Simulation summary

According to DFT-r2SCAN, TaNi<sub>5</sub> (space group F-43m) has a cell volume (Z = 4) of 277.2 Å³ and a volume per atom of 11.55 Å³. At the PET-OMAD-S (machine-learned potential) level, Pt2Mo-type VNi2 (space group Immm) shows a volume of the conventional unit cell of 65.87 Å³ and a number of atoms in the cell of 6. At the DFT-PBEsol level, ordered CuGa<sub>0.5</sub>Al<sub>0.5</sub>SSe (space group C2) shows a conventional cell volume (16 atoms) of 315.8 Å³ and a volume per atom of 19.74 Å³. According to r2SCAN+D3(BJ), CsNa<sub>4</sub>CuO<sub>2</sub>Se (space group P4/mmm) has a conventional cell volume of 206.7 Å³ and a number of atoms in the cell of 9. According to DFT-r2SCAN, Ti6AlSnO (space group Pmn21) has a cell volume of 280.3 Å³, a number of formula units Z of 2 and a volume per atom of 15.57 Å³. According to RPBE, CuCrO<sub>2</sub> (cuprous chromite) (space group R-3m) has a volume of the unit cell (hexagonal axes, 12 atoms) of 137.2 Å³. According to r2SCAN+rVV10, NiTe<sub>4</sub> (space group I-4m2) has a conventional cell volume of 320.2 Å³, a number of formula units Z of 2 and a volume per atom of 32.02 Å³. At the DFT-HSE06 level, AuAlSe<sub>2</sub> (space group R-3m) shows a cell volume V (hexagonal axes, 12 atoms) of 275.9 Å³ and a volume per atom of 23.00 Å³. At the DFT-r2SCAN level, TiFeSn (space group F-43m) shows a cell volume of 225.4 Å³ and a number of atoms in the cell of 12. At the DFT-PBE level, Rb2CeCl6 (space group Fm-3m) shows a conventional cell volume of 1227 Å³, a number of formula units Z of 4 and a volume per atom of 34.08 Å³. At the DFT-r2SCAN level, TiFe<sub>2</sub>Pt<sub>3</sub> (space group Pmmm) shows a cell volume (6 atoms) of 86.04 Å³ and a volume per atom of 14.34 Å³. According to r2SCAN+rVV10, CsFeWCl<sub>7</sub> (space group P4<sub>2</sub>/mmc) has a conventional cell volume (20 atoms) of 502.8 Å³ and a volume per atom of 25.14 Å³. At the r2SCAN+D4 level, Ga<sub>3</sub>AlPAs<sub>3</sub> (space group Pmm2) shows a cell volume V of 175.2 Å³ and a number of formula units Z of 1. At the DFT-r2SCAN level, TiReC<sub>2</sub> (space group P6<sub>3</sub>/mmc) shows a unit cell volume (8 atoms) of 79.52 Å³. According to PET-OMAD-S (machine-learned potential), AgAlSiSe<sub>4</sub> (space group I-4) has a conventional cell volume of 332.0 Å³ and a number of atoms in the cell of 14. At the DFT-r2SCAN level, Sr<sub>2</sub>SnTiO<sub>6</sub> (space group P4/mmm) shows a cell volume V of 127.4 Å³ and a number of formula units Z of 1. At the DFT-r2SCAN level, ScHfN<sub>2</sub> (space group P4/mmm) shows a cell volume of 45.66 Å³, a number of formula units Z of 1 and a volume per atom of 11.41 Å³. According to DFT-PBE, Cs<sub>2</sub>InBiBrCl<sub>5</sub> (space group I4mm) has a unit-cell volume (20 atoms) of 779.5 Å³ and a volume per atom of 38.97 Å³. According to PET-OMAD-S (machine-learned potential), CsVAs2 (space group Fd-3m) has a cell volume V of 1140 Å³ and a number of formula units Z of 8. According to MACE-MPA-0+D3(BJ) (machine-learned potential), MgV<sub>2</sub>O<sub>6</sub> (magnesium metavanadate) (space group Amm2) has a cell volume V (18 atoms) of 276.3 Å³ and a volume per atom of 15.35 Å³. According to r2SCAN+U, Mn2AlO2F3 (space group P-1) has a cell volume V (Z = 4) of 382.7 Å³. According to PET-MAD-S 1.6+D3(BJ) (machine-learned potential), LiSbF6 (space group R-3) has a volume of the conventional unit cell (hexagonal axes, 24 atoms) of 291.7 Å³ and a volume per atom of 12.15 Å³. At the DFT-r2SCAN level, β-lithium arsenate shows a unit cell volume of 166.7 Å³ and a number of atoms in the cell of 16. At the DFT-r2SCAN level, Sr<sub>2</sub>LaPd<sub>4</sub>Ge<sub>4</sub> (space group Immm) shows a cell volume V (Z = 2) of 477.6 Å³ and a volume per atom of 21.71 Å³. At the SevenNet-0 (machine-learned potential) level, cubic aluminum nitride (space group F-43m) shows a cell volume (8 atoms) of 85.19 Å³. At the DFT-r2SCAN level, rock-salt LiCl (space group Fm-3m) shows a volume of the unit cell of 132.0 Å³ and a number of atoms in the cell of 8. At the DFT (LDA) level, zinc-blende HgSe (space group F-43m) shows a unit cell volume (Z = 4) of 225.2 Å³. According to DFT-PBE, ZrTiGe<sub>2</sub> (space group R-3m) has a cell volume V (hexagonal axes) of 228.8 Å³ and a number of formula units Z of 3. At the DFT-PBE level, In<sub>3</sub>PAsSb (space group Imm2) shows a volume of the conventional unit cell (12 atoms) of 365.2 Å³. According to revPBE, trirutile zinc antimonate has a volume of the conventional unit cell of 217.1 Å³, a number of formula units Z of 2 and a volume per atom of 12.06 Å³. At the MACE-MPA-0+D3(BJ) (machine-learned potential) level, ordered W<sub>0.75</sub>Mo<sub>0.25</sub>S<sub>2</sub> (space group Pm) shows a cell volume (12 atoms) of 211.7 Å³. At the DFT-r2SCAN level, B<sub>7</sub>AsO<sub>12</sub> (space group P2<sub>1</sub>3) shows a unit cell volume (80 atoms) of 1269 Å³ and a volume per atom of 15.86 Å³.